Crystal & Symmetry & Method & Remark & Result \\
\hline
monoclinic La₂CrMoO₈ & C2, #5 & GGA-PBEsol & another spin order may be lower & total spin moment per formula unit 1.99 μB \\
trigonal Rb₁₂BaSn₅I₁₂ & P3m1, #156 & r²SCAN & - & total magnetic moment 0.00 μB per formula unit \\
trigonal lutetium oxysulphide & P-3m1, #164 & r²SCAN+D4 & - & total magnetic moment per formula unit 0.00 μ_B \\
tetragonal SrPd₂As₂ & P4/mmm, #123 & r²SCAN+rVV10 & - & total spin moment 0.00 μB per formula unit \\
triclinic (C₂H₄O₂)₂(Cl₂) & P-1, #2 & r²SCAN+D4 & - & magnetic moment per formula unit 0.00 μB \\
cubic Cd₃PtS₄ & P-43m, #215 & r²SCAN+rVV10 & - & magnetic moment 0.00 μB per formula unit \\
rhombohedral Cr₃Se₈ & R-3, #148 & r²SCAN & - & total magnetic moment 8.01 μB per formula unit \\
monoclinic SrLaScTiO₆ & Pc, #7 & r²SCAN+U & - & magnetic moment 0.00 μB per formula unit \\
Ba2EuZn2 & I4/mmm & r²SCAN & - & magnetic moment per formula unit 0.00 μB \\
orthorhombic Mn₃Fe & Pmmm, #47 & r²SCAN+rVV10 & - & total magnetic moment 5.50 μB per formula unit \\
orthorhombic CaLaPt & Pnma, #62 & r²SCAN & - & magnetic moment 0.00 μB per formula unit \\
ThOSe & P4/nmm & optB86b-vdW & - & net magnetic moment 0.00 μB/formula unit \\
monoclinic Ti₂VO₅ & C2/c, #15 & r²SCAN+U & - & total spin moment 0.00 μB/formula unit \\
Ni3Mo2O8(SeO3) & P-1 & r²SCAN+U & the magnetic order is undecided & magnetic moment 6.00 μB per formula unit \\
Na3AgCoO4 & P1 & r²SCAN & - & total magnetic moment per formula unit 0.00 μ_B \\
triclinic Mn₂Ti₃V(PO₄)₆ & P1, #1 & r²SCAN+U & - & magnetic moment 0.00 μB per formula unit \\
orthorhombic Cs₂TlBiSb₂ & Cmcm, #63 & r²SCAN+rVV10 & - & net magnetic moment 0.00 μB/formula unit \\
tetragonal Ti₃VPd₁₂ & P4/mmm, #123 & r²SCAN & - & net magnetic moment 1.84 μB/formula unit \\
hexagonal YRhTe & P6₃mc, #186 & r²SCAN+rVV10 & - & magnetic moment 0.00 μB/formula unit \\
rhombohedral Sn₃Te₄ & R-3m, #166 & r²SCAN+rVV10 & - & total magnetic moment 0.00 μB/formula unit \\
trigonal Rb₂Al₂O(BO₃)₂ & P-31c, #163 & r²SCAN & - & total magnetic moment per formula unit 0.00 μ_B \\
MnW2Co3Pt3Ni3 & P-1 & GGA-PBEsol & doubtful: it relaxed to a cell whose proportions differ from the given one's by over 8%; another spin order may be lower & magnetic moment per formula unit 4.81 μB \\
monoclinic Ni₂AgCu₅ & C2/m, #12 & r²SCAN & another spin order may be lower & total magnetic moment 0.77 μB/formula unit \\
tetragonal MgBe₄S₅ & I-4, #82 & r²SCAN & - & magnetic moment 0.00 μB/formula unit \\
monoclinic Pt₂Ni₈Ga & C2/m, #12 & GGA-PBEsol & another spin order may be lower & magnetic moment per formula unit 3.38 μB \\
tetragonal KCaPt₄Si₂ & P4/mmm, #123 & r²SCAN & - & magnetic moment per formula unit 0.00 μB \\
orthorhombic TiCoZnSb₂ & Aem2, #39 & r²SCAN+rVV10 & - & net magnetic moment 0.00 μB/formula unit \\
cubic VMn₂Al & Fm-3m, #225 & LDA (VWN) & doubtful & magnetic moment 2.02 μB per formula unit \\
orthorhombic EuAg₂SnS₄ & I222, #23 & r²SCAN & - & total magnetic moment 0.00 μB per formula unit \\
orthorhombic HfCoGe & Pnma, #62 & r²SCAN & - & total spin moment per formula unit 0.92 μB \\
tetragonal Ba₄Sc₂Hf₂O₁₁ & P4/mmm, #123 & r²SCAN & - & net moment per formula unit 0.00 μB \\
rhombohedral Cs₃RbGd₄Se₈ & R-3m, #166 & HSE & another spin order may be lower & total spin moment 28.0 μB per formula unit \\